{"formula": "L21 Rh₂MnSn", "xc": "PBE0", "m_spin(Rh) [μ_B]": 0.50, "m_spin(Mn) [μ_B]": 4.22}